DFT results

spinel Na2WO4 by r2SCAN shifted to the HSE06 gap => photon energy at which the direct absorption coefficient reaches 10 μm⁻¹ 6.76 eV, coefficient of direct absorption for 589 nm light 0.00 per μm, theoretical maximum power conversion efficiency of a 0.5 μm thick solar cell from direct absorption 0.0 %